First-principles data

Crystal; Space group; Theory; Result
HgTe; F-43m; B1WC; volume of the unit cell (8 atoms) 272.9 Å³
LaRu2Si2; I4/mmm; LDA; "cell volume 170.6 Å³; number of formula units Z 2"